Calculated properties

Task: estimate the DFT-r2SCAN result for CePmO2Te in I4mm.
Answer: sizes of spin moments without the 4f moments of Pm (with spin-orbit coupling, Ce) 0.87 μB and net spin moment without the 4f moments of Pm (with spin-orbit coupling) 0.99 μB per formula unit